Simulation summary

Pb2LuAl3O8 (Pn-3m); r2SCAN; splitting of the top two valence bands 0.00 eV
rhombohedral Na4La3NpTe8 (R-3m, no. 166); r2SCAN+rVV10; ΔEf -1.57 eV per atom
cubic MgPdAgGa (F-43m, no. 216); r2SCAN; ωp 8.26 eV; rms band velocity at the Fermi level 12.0 ×10⁵ m/s; λ × ρ0 8.68 ×10⁻¹⁶ Ω m²
tetragonal TlF (P4/nmm, no. 129); r2SCAN+rVV10 and r2SCAN; wavenumber ν̃ of the most intense IR line 87 cm^-1; IR intensity of the most intense mode 362 km/mol; total integrated IR intensity 604 km/mol; highest polar longitudinal optical phonon frequency 346 cm^-1
triclinic Na2Te4O9 (P-1, no. 2); r2SCAN; wavenumber ν̃ of the most intense IR line 603 cm^-1; IR intensity of the most intense mode 1414 km/mol; total integrated IR intensity 11039 km/mol; highest polar longitudinal optical phonon frequency 819 cm^-1
La4PdO7 (C2/m), neutral Pd vacancy, Pd-rich; r2SCAN (remark: Another defect let the crystal relax to a form that is 3 meV per atom lower, so the crystal is unstable at 0 K); ΔEf 1.87 eV
hexagonal Mo2Ga2C (P6_3/mmc, no. 194), (0001) surface plane, slab: large; r2SCAN; *H2O adsorption energy ΔE from r2SCAN -0.71 eV
tetragonal ordered Hf0.5Zr0.5Co (P4/mmm, no. 123); r2SCAN; local magnetic moment on Hf -0.20 Bohr magnetons; local magnetic moment on Zr -0.20 Bohr magnetons; local magnetic moment on Co 1.46 Bohr magnetons
monoclinic HfNF (P2_1/c, no. 14); r2SCAN; stiffness matrix element C44 60.5 GPa; stiffness matrix element C55 41.4 GPa; stiffness matrix element C66 50.5 GPa; stiffness matrix element C15 53.3 GPa; stiffness matrix element C25 15.6 GPa; stiffness matrix element C35 -33.5 GPa
amorphous InGaZnO4, C on Zn's site, mean over sites; HSE06 (remark: this method failed its lab check; a learned potential made the glass; often metastable); (0/2+) level relative to the valence band maximum 3.07 eV; (0/2+) level's depth below the conduction band minimum -0.40 eV
monoclinic Tl2VBr4Cl2 (C2/m, no. 12); r2SCAN+U+rVV10; band center ε_4p − E_VBM of occupied Br states -1.67 eV; Cl 3p PDOS per atom integrated over occupied states 5.3; band center ε_3p − E_VBM of occupied Cl states -2.63 eV
triclinic K4CuSi2O7 (P-1, no. 2); r2SCAN+U; antiferromagnetic transition temperature 1.3 K; mean-field ordering temperature 3.5 K; paramagnetic Curie–Weiss temperature -3.5 K; width of the magnon spectrum 1.8 meV; maximum spin wave speed c_max 2.0 km s⁻¹; magnon velocity (minimum) 0.11 km s⁻¹
monoclinic CsNa2SbSeS3 (Cm, no. 8); PBEsol; bulk modulus B 19 GPa
monoclinic Ca2CrTaO6 (P2_1/m, no. 11); r2SCAN+U; E_above_hull 27 meV/atom; crystal density 5.89 g cm⁻³; formation energy with SOC -3.176 eV per atom
monoclinic Sb3AsSe6 (P2_1/m, no. 11), 2D slab, 2 ML; HSE06+D3; theoretical band gap 0.83 eV
a-Si0.81Y0.13La0.06O1.905; r2SCAN+rVV10 (remark: a learned potential made the glass; this method failed its lab check; its conductivities tend to be low); thermal conductivity at 600 K from Allen-Feldman theory 0.911 W m⁻¹ K⁻¹
trigonal Bi2Sn2Te5 (P-3m1, no. 164); r2SCAN+rVV10 (remark: may be too low, without LO-TO splitting); maximum phonon wavenumber 160 cm^-1
tetragonal YCu4Al8 (I4/mmm, no. 139); r2SCAN; Tc (μ* = 0.10) 0.00 K; Tc (μ* = 0.16) 0.00 K
RhGeTe3 (R-3); r2SCAN+rVV10 shifted to the HSE06 gap; theoretical E_onset − Eg 0.63 eV; threshold energy for direct absorption of 10 per micrometer 1.45 eV; absorption coefficient at 589 nm from direct transitions 27 per μm; ideal solar cell efficiency for a 0.5 μm thick absorber with direct absorption only 11.1 %
AuCr4S8 (F-43m); r2SCAN; ΔEf -0.74 eV per atom
Cr2Al (I4/mmm); r2SCAN; largest sphere-integrated spin magnetic moment 2.38 Bohr magnetons [measured: ordered moment 0.92 μB (β, for Cr, low-temperature limit)]
orthorhombic Ti3TeSe (Cmcm, no. 63); HSE06+D3(BJ); theoretical band gap 0.00 eV
monoclinic FePt2Ni8 (C2/m, no. 12), (100) surface plane, slab thickness = 6.2 Å; HISS (remark: doubtful: the cells may be in different spin or electronic states, so their differences needn't come from the stated change); workfunction 4.74 eV
trigonal NaGaSe2 (P-3m1, no. 164); PBEsol; wavenumber of the lowest-lying optical phonon at the Brillouin zone centre (negative if imaginary) 105.5 cm^-1